## Pr2Zn6Ge3 in P-62m
PBE results
conventional cell volume (11 atoms): 211.8 Å³
volume per atom: 19.25 Å³

## LiReO4 in C2/m
r2SCAN results
unit cell volume (Z = 8): 655.2 Å³

## In3Ga3PAs5 in R3
PBEsol results
unit cell volume (hexagonal axes): 897.9 Å³
number of formula units Z: 3

## MgPbO2 in P4mm
rev-vdW-DF2 results
volume of the unit cell: 215.6 Å³
number of atoms in the cell: 12

## Sc5PdGe2 in Cmcm
revTPSS results
unit-cell volume: 633.9 Å³
number of formula units Z: 4

## Rb4Cd3F10 in I4/mmm
r2SCAN results
unit cell volume: 613.7 Å³
number of atoms in the cell: 34
volume per atom: 18.05 Å³

## NiCu3 in Pm-3m
HSE06 results
volume of the unit cell (Z = 1): 46.01 Å³

## K3ClBr2 in P-3m1
PET-MAD-S 1.6 (machine-learned potential) results
unit cell volume (Z = 1): 206.0 Å³

## BiIrO3 in Fd-3m
r2SCAN+rVV10 results
unit cell volume (Z = 16): 1060 Å³

## Mo2N in R-3m
r2SCAN results
unit cell volume (hexagonal axes, 9 atoms): 108.0 Å³
volume per atom: 12.00 Å³

## Cr5Si3 in I4/mcm
HSEsol results
volume of the conventional unit cell (32 atoms): 417.0 Å³

## HfZrSi2O8 in I-4
PBE results
volume of the unit cell: 239.4 Å³
number of formula units Z: 2
volume per atom: 9.975 Å³